MS0 run on hexagonal As1 Ba3 Na3 Sb2 [P-62m] finished: unit cell volume (9 atoms) = 305.1 Å³, volume per atom = 33.90 Å³
rev-vdW-DF2 run on trigonal As4 I4 P2 Pb3 [P3m1] finished: unit cell volume (Z = 1) = 461.6 Å³
optB88-vdW run on cubic Ir1 Mg1 Zn2 [Fm-3m] finished: unit cell volume = 240.5 Å³, number of atoms in the cell = 16
r2SCAN+rVV10 run on C17H11Cl6NO4 [P-1] finished: unit cell volume (Z = 2) = 964.1 Å³
PW91 run on GeBi2Se2Te2 [R3m] finished: unit cell volume (hexagonal axes) = 634.9 Å³, number of formula units Z = 3, volume per atom = 30.23 Å³
SevenNet-0 (machine-learned potential) run on CuFe3Ni3 [R3m] finished: unit cell volume (hexagonal axes) = 229.5 Å³, number of atoms in the cell = 21
WC run on cubic SrNbO3 finished: unit cell volume (Z = 1) = 65.32 Å³
PBEsol run on tetragonal Bi2 Ge1 Te4 [I-4m2] finished: unit cell volume = 453.5 Å³, number of formula units Z = 2, volume per atom = 32.39 Å³
r2SCAN run on La9Ru4In5 [I4/mmm] finished: unit cell volume = 991.8 Å³, number of atoms in the cell = 36, volume per atom = 27.55 Å³
PBEsol run on tetragonal Hf2 In1 K1 O6 [P4/mmm] finished: unit cell volume (Z = 1) = 133.5 Å³
r2SCAN+SOC run on monoclinic Al4 As3 Ga1 N1 P1 [Cm] finished: unit cell volume (Z = 2) = 389.9 Å³
HSE06 run on cubic O8 Ti3 Zn2 [P4_332] finished: unit cell volume = 590.2 Å³, number of atoms in the cell = 52, volume per atom = 11.35 Å³
vdW-DF2 run on monoclinic Mg3 S2 Te4 Zn3 [Cm] finished: unit cell volume = 716.8 Å³, number of atoms in the cell = 24, volume per atom = 29.87 Å³
r2SCAN-L run on trigonal Pd2 Pt1 [P-3m1] finished: unit cell volume (3 atoms) = 46.11 Å³
r2SCAN run on orthorhombic Cu1 Na2 P1 [Cmcm] finished: unit cell volume (Z = 4) = 310.2 Å³
PET-MAD-S 1.6 (machine-learned potential) run on orthorhombic Ta1 W1 [Cmmm] finished: unit cell volume = 67.45 Å³, number of formula units Z = 2, volume per atom = 16.86 Å³
r2SCAN+SOC run on orthorhombic Al1 Cu1 Zn1 [Ama2] finished: unit cell volume (Z = 4) = 160.8 Å³, volume per atom = 13.40 Å³
PET-OMAD-S+D3(BJ) (machine-learned potential) run on In4GaP5 [Imm2] finished: unit cell volume = 471.7 Å³, number of formula units Z = 2
TPSS run on HfSiO4 [Imm2] finished: unit cell volume (Z = 4) = 572.6 Å³, volume per atom = 23.86 Å³
MS1 run on double perovskite Ba2DySbO6 finished: unit cell volume = 609.0 Å³, number of atoms in the cell = 40
PBEsol run on monoclinic Co1 Fe1 Ni10 Pd4 [C2/m] finished: unit cell volume = 375.6 Å³, number of formula units Z = 2
PBE run on tetragonal O2 Pb1 Sn1 Te1 [I4mm] finished: unit cell volume = 211.0 Å³, number of formula units Z = 2
r2SCAN+D3(BJ) run on alpha-CO [P213] finished: unit cell volume = 158.9 Å³, number of atoms in the cell = 8
PBEsol run on cubic Bi1 O3 V1 [Pm-3m] (remark: not the ground state) finished: unit cell volume = 57.64 Å³, number of formula units Z = 1